DFT results

compound; space group; system; observed; theory; remark; result
tetragonal CuPt2Ti; I4/mmm, tetragonal; -; -; DFT-r2SCAN; metallic, and in good metals electrons carry most of the heat; "electronic thermal conductivity from the Wiedemann–Franz law at 300 K 74 W/(m·K); bulk modulus divided by modulus of rigidity 2.40; longitudinal sound velocity 4.92 km/s; transverse speed of sound 2.54 km/s; mean acoustic wave velocity 2.85 km/s; θ_Debye 350 K; minimum lattice thermal conductivity κ_min 0.95 W/(m·K)"
Ta4GaSi; I422; -; -; DFT-r2SCAN; metallic, and in good metals electrons carry most of the heat; "electronic thermal conductivity from the Wiedemann–Franz law at 300 K 18 W/(m·K); bulk modulus divided by modulus of rigidity 1.64; longitudinal sound velocity 5.32 km/s; transverse speed of sound 3.08 km/s; mean acoustic wave velocity 3.42 km/s; θ_Debye 401 K; minimum lattice thermal conductivity κ_min 0.99 W/(m·K)"
epsilon-dititanium nitride; P42/mnm, tetragonal; 300 K; -; DFT-r2SCAN; "metallic, and in good metals electrons carry most of the heat; the lattice part leaves out scattering by electrons, so may be too high"; "electronic thermal conductivity from the Wiedemann–Franz law at 300 K 32 W/(m·K); lattice contribution to the thermal conductivity 52 W/(m·K); κL (isotopically pure) 62 W/(m·K); κL at 100 nm grain size 28 W/(m·K); phonon thermal diffusivity Dph 20 mm²/s; constant-volume volumetric heat capacity ρc_v 2.60 MJ/(m³ K); heat-capacity-weighted mean anharmonic linewidth relative to frequency (%) 0.27"
WC-type niobium mononitride; P-6m2, hexagonal; 300 K; NbN (cubic, Fm-3m): thermal conductivity 4.3 W/(m K); DFT-r2SCAN; "metallic, and in good metals electrons carry most of the heat; the lattice part leaves out scattering by electrons, so may be too high"; "carrier thermal conductivity LσT at 300 K calculated with PBEsol 24 W/(m·K); lattice contribution to the thermal conductivity 180 W/(m·K); κL (isotopically pure) 180 W/(m·K); κL at 100 nm grain size 56 W/(m·K); phonon thermal diffusivity Dph 66 mm²/s; constant-volume volumetric heat capacity ρc_v 2.79 MJ/(m³ K); heat-capacity-weighted mean anharmonic linewidth relative to frequency (%) 0.20"
cubic NiAgTe; F-43m, cubic; -; -; DFT-r2SCAN; metallic, and in good metals electrons carry most of the heat; "electronic thermal conductivity from the Wiedemann–Franz law at 300 K 35 W/(m·K); bulk modulus divided by modulus of rigidity 4.82; longitudinal sound velocity 3.76 km/s; transverse speed of sound 1.52 km/s; mean acoustic wave velocity 1.72 km/s; θ_Debye 192 K; minimum lattice thermal conductivity κ_min 0.53 W/(m·K)"
orthorhombic CuHf4Si3; Pmm2, orthorhombic; -; -; DFT-r2SCAN; metallic, and in good metals electrons carry most of the heat; "electronic thermal conductivity from the Wiedemann–Franz law at 300 K 24 W/(m·K); bulk modulus divided by modulus of rigidity 1.66; longitudinal sound velocity 5.18 km/s; transverse speed of sound 2.99 km/s; mean acoustic wave velocity 3.32 km/s; θ_Debye 384 K; minimum lattice thermal conductivity κ_min 0.94 W/(m·K)"
tetragonal In4Sb3Se; I-42m, tetragonal; -; -; r2SCAN+rVV10; metallic, and in good metals electrons carry most of the heat; "charge-carrier thermal conductivity LσT at 300 K calculated with r²SCAN 11 W/(m·K); bulk modulus divided by modulus of rigidity 4.17; longitudinal sound velocity 3.18 km/s; transverse speed of sound 1.36 km/s; mean acoustic wave velocity 1.53 km/s; θ_Debye 140 K; minimum lattice thermal conductivity κ_min 0.31 W/(m·K)"
hexagonal IrZr3Sc3Te2; P-62m, hexagonal; -; -; DFT-r2SCAN; metallic, and in good metals electrons carry most of the heat; "electronic contribution to the thermal conductivity (WF law, PBEsol with SOC, 300 K) 8.1 W/(m·K); bulk modulus divided by modulus of rigidity 1.96; longitudinal sound velocity 4.79 km/s; transverse speed of sound 2.64 km/s; mean acoustic wave velocity 2.94 km/s; θ_Debye 312 K; minimum lattice thermal conductivity κ_min 0.71 W/(m·K)"
KIn4; I4/mmm; -; -; DFT-r2SCAN; metallic, and in good metals electrons carry most of the heat; "electronic thermal conductivity from the Wiedemann–Franz law at 300 K 36 W/(m·K); bulk modulus divided by modulus of rigidity 2.22; longitudinal sound velocity 3.05 km/s; transverse speed of sound 1.62 km/s; mean acoustic wave velocity 1.81 km/s; θ_Debye 174 K; minimum lattice thermal conductivity κ_min 0.36 W/(m·K)"
orthorhombic ordered Hf0.5Zr0.5Ga; Amm2, orthorhombic; -; -; DFT-r2SCAN; metallic, and in good metals electrons carry most of the heat; "electronic thermal conductivity from the Wiedemann–Franz law at 300 K 31 W/(m·K); bulk modulus divided by modulus of rigidity 1.59; longitudinal sound velocity 5.10 km/s; transverse speed of sound 2.99 km/s; mean acoustic wave velocity 3.31 km/s; θ_Debye 370 K; minimum lattice thermal conductivity κ_min 0.87 W/(m·K)"
HoGa2; P6/mmm; -; -; DFT-r2SCAN; metallic, and in good metals electrons carry most of the heat; "electronic thermal conductivity from the Wiedemann–Franz law at 300 K 24 W/(m·K); bulk modulus divided by modulus of rigidity 1.34; longitudinal sound velocity 4.52 km/s; transverse speed of sound 2.76 km/s; mean acoustic wave velocity 3.05 km/s; θ_Debye 333 K; minimum lattice thermal conductivity κ_min 0.75 W/(m·K)"
cubic ThB6 (thorium hexaboride); Pm-3m, cubic; -; Debye temperature 398 K (CaB6 type, diffraction, average mass model, room temperature to 1000 C); DFT-r2SCAN; metallic, and in good metals electrons carry most of the heat; "electronic thermal conductivity from the Wiedemann–Franz law at 300 K 110 W/(m·K); bulk modulus divided by modulus of rigidity 1.61; longitudinal sound velocity 7.24 km/s; transverse speed of sound 4.22 km/s; mean acoustic wave velocity 4.69 km/s; θ_Debye 650 K; minimum lattice thermal conductivity κ_min 1.9 W/(m·K)"
Y3NiAl5; P-62m; -; -; DFT-r2SCAN; metallic, and in good metals electrons carry most of the heat; "electronic thermal conductivity from the Wiedemann–Franz law at 300 K 30 W/(m·K); bulk modulus divided by modulus of rigidity 1.33; longitudinal sound velocity 6.41 km/s; transverse speed of sound 3.93 km/s; mean acoustic wave velocity 4.34 km/s; θ_Debye 476 K; minimum lattice thermal conductivity κ_min 1.1 W/(m·K)"
orthorhombic Cd3Ho; Cmcm, orthorhombic; -; -; DFT-r2SCAN; metallic, and in good metals electrons carry most of the heat; "electronic thermal conductivity from the Wiedemann–Franz law at 300 K 40 W/(m·K); bulk modulus divided by modulus of rigidity 2.33; longitudinal sound velocity 3.35 km/s; transverse speed of sound 1.75 km/s; mean acoustic wave velocity 1.96 km/s; θ_Debye 205 K; minimum lattice thermal conductivity κ_min 0.47 W/(m·K)"
tetragonal CoFe6Ge; P4/mmm, tetragonal; -; -; DFT-r2SCAN; metallic, and in good metals electrons carry most of the heat; "carrier thermal conductivity LσT at 300 K calculated with PBEsol 67 W/(m·K); bulk modulus divided by modulus of rigidity 2.38; longitudinal sound velocity 5.56 km/s; transverse speed of sound 2.88 km/s; mean acoustic wave velocity 3.23 km/s; θ_Debye 421 K; minimum lattice thermal conductivity κ_min 1.2 W/(m·K)"
tetragonal Cu2BaAs2; I4/mmm, tetragonal; -; -; DFT-r2SCAN; metallic, and in good metals electrons carry most of the heat; "electronic thermal conductivity from the Wiedemann–Franz law at 300 K 15 W/(m·K); bulk modulus divided by modulus of rigidity 2.15; longitudinal sound velocity 3.93 km/s; transverse speed of sound 2.10 km/s; mean acoustic wave velocity 2.35 km/s; θ_Debye 254 K; minimum lattice thermal conductivity κ_min 0.60 W/(m·K)"